{"compound": "pyroxene CaMnGe2O6", "method": "r²SCAN+U, with HSE06's ε∞", "highest zone-centre phonon wavenumber with the longitudinal-optical (LO) correction [cm-1]": 875, "largest principal refractive index": 1.85}
{"compound": "rhombohedral MgNiGe2O6", "space_group": "R3", "method": "r²SCAN+U, with HSE06's ε∞", "highest zone-centre phonon wavenumber with the longitudinal-optical (LO) correction [cm-1]": 743, "largest principal refractive index": 1.93}